According to mBEEF, the (001) surface of Hg$_{3}$ZrSe$_{2}$Br$_{6}$ (P2$_{1}$/c, monoclinic) (20.3 Å slab) has a surface electron affinity of 4.8 eV. At the DFT-r2SCAN level, amorphous Fe$_{58}$Nb$_{20}$Cr$_{11}$Sc$_{11}$ alloy (remark: a learned potential made the glass) shows a density of 7.089 g/cm³, a mean coordination of 12.64, a mean bond length of 2.755 Å and a formation energy of 0.187 eV/atom. According to r2SCAN, from the Fermi surface, Mg$_{2}$Pt$_{2}$Ga (C2/c, monoclinic) has a mean plasma frequency of 3.95 eV. At the r2SCAN+rVV10 level, the molybdenum dioxide (100) [P2$_{1}$/c]/disilicon dinitride oxide (010) [Cmc2$_{1}$] interface, coincidence cell 3 (remark: this method failed a lab check: work of separation) shows a work of separation of 2.81 J/m². At the HSE06 + spin-orbit coupling level, holes in AuAsTe (Pca2$_{1}$, orthorhombic) shows a highest power factor over relaxation time (300 K) of 17 ×10¹⁰ W/(m K² s), a highest power factor over relaxation time (600 K) of 43 ×10¹⁰ W/(m K² s) and a highest power factor over relaxation time (900 K) of 69 ×10¹⁰ W/(m K² s). According to PET-OMat-S (machine-learned potential), Al$_{5}$As$_{2}$Sb$_{3}$ (R-3m, rhombohedral) (under uniaxial strain of -2% in the [0001] direction) has a volume of 21 Å³/atom. According to r2SCAN+D3(BJ), C$_{28}$H$_{10}$F$_{8}$Te$_{4}$ (P2$_{1}$/c, monoclinic) has a mean electron effective mass of 3.03 m_e. At the DFT-PBEsol level, Hf$_{2}$TaC$_{2}$N (I4mm, tetragonal) shows a lowest optical phonon at the zone centre (negative if imaginary) of 130.5 cm⁻¹, a resistivity from phonons at 300 K (in the basal plane) of 14.62 μΩ cm, a resistivity from phonons at 300 K (along c) of 24.79 μΩ cm, an electron-phonon coupling constant λ of 0.542 and an electrons' mean free path at 300 K of 6.509 nm. According to DFT-r2SCAN, Co$_{2}$ZnGa (P4/mmm, tetragonal) has a reflectance (450 nm) of 48 %, a reflectance (550 nm) of 52 %, a reflectance (633 nm) of 54 % and a reflectance (650 nm) of 54 %. At the DFT-PBEsol level, Sc$_{3}$HfCd$_{4}$ (P4/mmm, tetragonal) (remark: without LO-TO splitting) shows a highest zone-center phonon frequency of 196 cm-1. At the r2SCAN with HSE06 band edges level, ErAu$_{2}$ on top of 3C-SiC (001) (remark: this method failed its lab check; 4f levels left out) shows an electron barrier of 0.52 eV and a hole barrier of 1.71 eV. According to DFT-PBEsol, Sb$_{2}$O$_{2}$S (C2/c, monoclinic) (remark: without LO-TO splitting) has a highest zone-center phonon frequency of 529 cm-1. At the r2SCAN+rVV10 shifted to the HSE06 gap level, Li$_{2}$Sn(BO$_{3}$)$_{2}$ (P-3, trigonal) shows an onset of direct absorption at 1 per μm of 6.13 eV, a calculated onset above band gap of 0.39 eV, an onset of direct absorption at 10 per μm of 6.92 eV, a direct absorption at 589 nm of 0.00 per μm and an efficiency of an ideal solar cell 0.5 μm thick by direct absorption of 0.0 %. At the DFT-r2SCAN level, BaCo$_{2}$Cu (Cm, monoclinic) shows a lattice constant a of 7.084 Å, a lattice constant b of 4.090 Å, a lattice constant c of 6.092 Å, a density of 6.502 g/cm³, a mean distance to the nearest neighbour of 2.566 Å and a mean distance from Co to its 6 nearest neighbours of 2.400 Å. At the DFT-r2SCAN level, Ca$_{3}$Al$_{3}$SbSi$_{2}$O$_{14}$ (P321, trigonal) shows a bulk over shear modulus of 2.37, a longitudinal sound speed of 7.10 km/s, a transverse sound speed of 3.69 km/s, a mean sound speed of 4.13 km/s, a Debye temperature of 539 K and a minimum lattice thermal conductivity of 1.5 W/(m K). According to r2SCAN+U, Rb$_{2}$BaCr$_{2}$O$_{8}$ (R-3m, rhombohedral) has a density of 4.16 g/cm³ and an energy above competing phases of -14 meV/atom. According to r2SCAN+U+rVV10, KLiWBr$_{6}$ (P-31c, trigonal) has a mean electron effective mass of 2.10 m_e. According to DFT-r2SCAN, LiMgPdSb (F-43m, cubic) has a unscreened plasma energy of free electrons of 2.23 eV, a lowest plasmon of 15.27 eV, a sunlight absorbed by an opaque piece of 56 %, a daylight through a 10 nm film of 24 % and a mean interband ε2 from 800 to 2500 nm of 10. At the r2SCAN+rVV10 with HSE06 band edges level, the point defect Al$_{Zr}$ in Cs$_{2}$Ac$_{2}$ZrSe$_{6}$ (C2/m, monoclinic) shows a zero phonon line (electron capture at charge 0) of 1.57 eV, a relaxation energy (electron capture at charge 0) of 0.83 eV, a mean phonon energy (electron capture at charge 0) of 16 meV, a lower bound on the Huang Rhys factor (electron capture at charge 0) of 51.9, a classical barrier to nonradiative capture (electron capture at charge 0) of 0.17 eV and an emission peak if radiative (electron capture at charge 0) of 0.75 eV. At the TM level, the (11-20) surface of RbMoTeO$_{6}$ (P312, trigonal) (10.7 Å slab) shows a surface electron affinity of 4.5 eV. According to DFT-r2SCAN, NiCoS$_{4}$ (P2$_{1}$/c, monoclinic) has a states at the Fermi level of 0.16 per eV per atom. At the DFT-r2SCAN level, Y$_{5}$Mg$_{4}$Ru$_{4}$ (I4/m, tetragonal) shows a resistivity times mean free path along worst axis of 31.1 ×10⁻¹⁶ Ω m². According to DFT-r2SCAN, PaMn2Ga2 (I4/mmm) has a shear modulus of 57 GPa and a Young's modulus of 142 GPa. According to DFT-r2SCAN, Na$_{2}$ZnSi$_{2}$O$_{6}$ (Fdd2, orthorhombic) has an elastic constant (C11) of 109 GPa, an elastic constant (C12) of 42.5 GPa, an elastic constant (C13) of 49.4 GPa, an elastic constant (C22) of 110 GPa, an elastic constant (C23) of 46.5 GPa and an elastic constant (C33) of 72.7 GPa. According to r2SCAN+U, MgNi$_{2}$O$_{4}$ (I4$_{1}$/a, tetragonal) (calculated at 300 K) has a cubic forces at classical thermal displacements percent of harmonic of 15, a four phonon percent of heat carrying phonons scattering of 2 and a tunnelling percent of conductivity of 2. According to DFT-r2SCAN, HfCoGe (Pnma, orthorhombic) has an energy of the cheapest swap of two unlike atoms of 2.65 eV. At the r2SCAN+U level, VP4O12 (P21) shows a shear modulus of 24.0 GPa, a Young's modulus of 56.6 GPa, a Poisson ratio of 0.18, a density of 2.47 g/cm³, a hydrostatic bulk modulus of 24.2 GPa and a universal anisotropy index of 1.6. At the DFT-r2SCAN level, MoNiAs2 (P63/mmc) shows a formation energy of -0.3 eV/atom. At the DFT-HSE06 level, MnFeNi$_{4}$Ga$_{2}$ (P4/mmm, tetragonal) shows a density of states within about 0.2 eV of the Fermi level of 0.167 states/eV per atom, a spin polarisation near the Fermi level of 50.90 % and a largest spin moment on one atom of 3.905 μB. At the DFT-r2SCAN level, Cu3Ag (P4/nmm) shows a bulk modulus of 142 GPa. According to HISS, ZnIn$_{2}$SnN$_{4}$ (Pm, monoclinic) has a mean electron effective mass of 0.14 m_e. At the r2SCAN+rVV10 and HSE06 level, NbP$_{2}$Se$_{6}$ (P1, triclinic) (remark: signs depend on the cell's orientation) shows a piezoelectric stress coefficient (e21) of -0.10 C/m², a piezoelectric stress coefficient (e22) of 0.15 C/m², a piezoelectric stress coefficient (e23) of 0.05 C/m², a piezoelectric stress coefficient (e24) of 0.04 C/m², a piezoelectric stress coefficient (e25) of -0.06 C/m² and a piezoelectric stress coefficient (e26) of 0.02 C/m².